First-principles data

r²SCAN + spin-orbit coupling predicts that tetragonal Ru$_{3}$FeLa$_{4}$As$_{4}$O$_{4}$ (P-42m, tetragonal) has a m$_{orb}$(Fe) for M ∥ a of 0.073 Bohr magnetons.

r²SCAN predicts that recoil-free γ-ray resonance absorption by tin-119 in orthorhombic Sn$_{2}$RuLa$_{3}$ (Pnma, orthorhombic) has a mean IS (vs. CaSnO$_{3}$ or SnO$_{2}$) of 1.90 mm/s.